formula, space group, functional, remark, undoped electrical conductivity over relaxation time along the a axis at 600 K [×10¹⁸ per Ω m s], undoped electrical conductivity over relaxation time along the a axis at 900 K [×10¹⁸ per Ω m s], "conductivity-to-relaxation-time ratio (undoped, b direction, 600 K) [×10¹⁸ per Ω m s]", "conductivity-to-relaxation-time ratio (undoped, b direction, 900 K) [×10¹⁸ per Ω m s]", intrinsic electrical conductivity in the c direction divided by the relaxation time at 600 K [×10¹⁸ per Ω m s], intrinsic electrical conductivity in the c direction divided by the relaxation time at 900 K [×10¹⁸ per Ω m s]
SrCu2GeSe4, Ama2, r2SCAN + spin-orbit coupling, "The undoped crystal's own electrons and holes change the coefficient by 10 μV/K or more up to 10¹⁹ per cm³ at 900 K, and the second set's often at heavier doping and lower temperature too. Those values hang on the gap, and on giving electrons and holes the same relaxation time. r2SCAN usually makes a gap too narrow. HSE06 gives these bands a gap of 1.70 eV", 0.0019, 0.062, 0.00044, 0.015, 0.0010, 0.037